DFT results

* Sc6SiSe3S2 (No. 12): r²SCAN E_hull 12 meV per atom, cohesive energy (E_coh) 5.32 eV/atom, electronic DOS g(EF) 0.44 per eV per atom, bare Sommerfeld coefficient 12.4 mJ/(mol K²), calculated density 4.24 g cm⁻³
* AgMg4 (No. 87): r²SCAN E_hull 34 meV per atom, cohesive energy (E_coh) 2.02 eV/atom, electronic DOS g(EF) 0.29 per eV per atom, bare Sommerfeld coefficient 3.40 mJ/(mol K²), calculated density 3.31 g cm⁻³